{"compound": "CdPbSe2", "space_group": "R-3m, No. 166", "method": "TPSS", "electron effective mass [electron masses]": 0.20}
{"compound": "SiSn", "space_group": "P63mc", "method": "PBE0", "calculated band gap [eV]": 1.51}
{"compound": "Fe9Si4Ti3", "space_group": "I4/mmm, No. 139", "method": "r²SCAN", "formation energy [eV per atom]": -0.40}
{"compound": "CFO3RbSn", "space_group": "P3m1, No. 156", "method": "GGA-PBE", "volume [Å³ per atom]": 17.9}